r²SCAN+U run on CsCuCrF₆ [#74] finished: NN Cr–F separation = 1.90 angstrom, NN Cu–F separation = 1.90 angstrom, NN Cs–F separation = 3.08 angstrom